Calculated properties

[DFT-r2SCAN] W4Mo [P-1]: unit-cell parameter a = 3.172 angstrom, lattice parameter b = 5.242 angstrom, c lattice constant = 5.246 angstrom, theoretical density = 17.41 g/cm3, mean nearest-neighbour (NN) spacing = 2.738 angstrom, mean separation ⟨d⟩ between molybdenum and its 8 closest neighbors = 2.740 angstrom
[DFT-HSE06] Ba5H4S2 [R-3m]: theoretical bandgap Eg for a single spin orientation = 3.23 eV
[DFT-HSE06] amorphous Al0.5N0.5, interstitial Cu, averaged over sites (remark: this method missed its lab check in oxides; a learned potential made the glass; only 1 of 6 sites gave a value): vertical (Franck–Condon) +2 → +3 transition level above the VBM = -0.86 eV, vertical CTL (+2 → +3) depth from the CBM = 4.35 eV, vertical (Franck–Condon) +1 → 0 transition level above the VBM = 3.57 eV, vertical CTL (+1 → 0) depth from the CBM = -0.10 eV
[r²SCAN+rVV10] Ti2Zn5Sn [Pbam], Ti-site Zr, 1 out of 8: substitution energy = -0.31 eV
[G0W0+BSE] CdB2PbO6 [R-3]: refractive index n at 589 nm with electron-hole interaction = 2.189
[r²SCAN+rVV10] K2NaAlP2 [Ibam]: electron effective mass along c = 0.41 m_e, me* along a = 0.56 m_e, b-axis electron effective mass = 0.58 m_e
[r²SCAN+rVV10] C24H40CoN2Si2 [P-1]: energy above the convex hull = 182 meV/atom, E_coh = 4.47 eV/atom, theoretical density = 1.28 g/cm3
[r²SCAN+rVV10] CuAuTe2 [C2/m]: unscreened intraband plasma energy = 4.24 eV, minimum Drude plasma frequency over polarization directions = 2.32 eV, lowest plasmon frequency = 15.49 eV, plasmonic quality factor −ε1/ε2 at 633 nm = 0.03, solar absorptivity of the opaque material = 46 %, VLT (10 nm film) = 31 %
[r²SCAN+rVV10] BaSrMnS3 [Pnma]: theoretical Eg (direct) = 1.91 eV
[r²SCAN+rVV10] C14H19N3 [P21]: hydrostatic pressure coefficient of the energy gap = -106 meV/GPa, theoretical bandgap volume deformation potential αV = 1.20 eV, theoretical dE_g^dir/d ln V = 1.08 eV, inverse volume compressibility = 11.3 GPa
[DFT-HSE06] BaCu2SnSe4 [Ama2], (010) surface, ending in Se over Sn, from the bulk band edges: surface electron affinity = 4.26 eV
[the study of adsorption in HSE06 (starting from r²SCAN's structures)] MgBe2P2 [P-3m1], (0001)-oriented surface: adsorption energy E_ads of O at the HSE06 level = 0.71 eV, adsorption energy E_ads of S at the HSE06 level = 0.08 eV, oxygen adsorption energy minus sulfur adsorption energy with the HSE06 hybrid functional = 0.63 eV
[r²SCAN with HSE06 band edges] rutile tin dioxide, O-site As, in the growth environment that most promotes this defect (remark: further charges may be stable): E_f(q = 0, EF = E_VBM) = 5.04 eV, E_f(q = -1, EF = E_VBM) = 8.05 eV
[DFT-r2SCAN] PtZn8 [I4/mmm]: bandgap calculated with spin–orbit coupling (SOC) = 0.00 eV
[DFT-r2SCAN] In6TeO12 [R-3]: DOS effective mass md* of the conduction band = 0.21 m_e, conduction band effective density of states Nc at 300 K = 2.5e+18 cm⁻³, energy offset of the second conduction band from the first = 3.63 eV, hole mass = 8.8 m_e, hole DOS mass mdh = 14 m_e, 300 K effective density of valence-band states NV = 1.4e+21 cm⁻³
[r²SCAN+rVV10] amorphous Ge47Sb9Si13Te31 (remark: a learned potential made the glass; its conductivities tend to be high): minimum thermal conductivity at 300 K (Cahill-Pohl model) = 0.39 W/mK, Cahill-Pohl minimum thermal conductivity at high temperature = 0.40 W/mK, longitudinal elastic wave speed = 3.15 km/s, shear-wave velocity VS = 1.80 km/s
[r²SCAN+rVV10] La2GeS [I41/amd]: ε2^inter(0.5 eV) = 29, ε2^inter(0.75 eV) = 20, ε2^inter(1 eV) = 16, ε2^inter(1.25 eV) = 14, ε2^inter(1.5 eV) = 12, ε2^inter(2 eV) = 8.3
[DFT-r2SCAN] Na2Ti2Sb2O [I4/mmm], (101)-oriented surface, TiO termination above Na: work function = 2.54 eV
[r²SCAN+rVV10 with HSE06 band edges] I4/mmm XeF2(211) on P21/m V2O5(001): VBO (film relative to the substrate) = 1.64 eV, CBO (film relative to the substrate) = 2.69 eV
[r²SCAN+U] CsFeAsF6 [C2]: fully spin-polarised energy range at the top of the valence band = 1.36 eV, energy separation between the spin-up and spin-down conduction band minima = 0.04 eV
[r²SCAN+U and HSE06] Li2MnP2O7 [P21/c]: highest infrared-active longitudinal optical mode frequency = 1225 1/cm
[DFT-r2SCAN] LaCuMnSe3 [P21/m], (100)-oriented surface, Se termination above Mn, Se and La: γ_surf = 0.39 J/m²
[r²SCANh] inverse spinel cobalt gallate [Imma], structure optimized with r2SCAN+U: theoretical bandgap = 2.06 eV [experiment: CoGa2O4 (Fd-3m): optical gap 3.55 eV (single crystal, melt-grown bulk, ellipsometry)]
[r²SCAN+rVV10] C12H8FeN2 [P21/m]: ratio of bulk to shear moduli (K/G) = 2.57, vl = 3.39 km/s, S-wave velocity VS = 1.72 km/s, average speed of sound = 1.92 km/s, Debye temp. = 267 K, glass limit of κ_lat = 0.83 W/mK
[r²SCAN with HSE06 band edges] Ca2BiO2(AsO4) [Cmc21], Bi-site Sn: ε(+/0) − Ev = 2.03 eV, Ec − ε(+/0) = 2.50 eV, ε(0/-) − Ev = 2.39 eV, Ec − ε(0/-) = 2.14 eV
[PBEsol+SOC] Ti3SnC2 MAX phase [P63/mmc]: ρa(300 K) = 13 μΩ cm, c-axis resistivity at 300 K = 20 μΩ cm
[r²SCAN+rVV10] NdGaSb2 [I-42d]: phonon MFP at 50% of cumulative κL at 300 K from the Boltzmann transport equation with r2SCAN = 21.9 nm, four-phonon contribution to the total scattering rate of heat-carrying phonons at 300 K (BTE, r2SCAN) = 9.0 %, increase in lattice thermal conductivity on isotopic purification at 300 K (dispersion-corrected r2SCAN) = 1.16 %
[DFT-r2SCAN] Sr2Cu3ZnAs4 [P-4m2]: Fermi-level DOS projected onto Sr 4d orbitals (per eV per Sr atom) = 0.068, Fermi-level DOS projected onto Cu 3d orbitals (per eV per Cu atom) = 0.085, Fermi-level DOS projected onto Zn 3d orbitals (per eV per Zn atom) = 0.003, Fermi-level DOS projected onto As 4s orbitals (per eV per As atom) = 0.021, Fermi-level DOS projected onto As 4p orbitals (per eV per As atom) = 0.20
[DFT (LDA)] CaIn4Bi2 [C2/m]: average DOS within approximately ±0.4 eV of the Fermi level = 0.468 states/eV per atom
[DFT-r2SCAN] Sr6Ca6SnSi5 [P-6], +0.75% isotropic strain within the (0001) plane: strain perpendicular to the (0001) plane = -0.442 %
[DFT-PBEsol] Mn2Ni5Co [P3m1]: net magnetic moment μ = 0.42 μB/atom
[DFT-HSE06] RbClF [I4/mmm]: cell volume per atom = 25.7 A^3/atom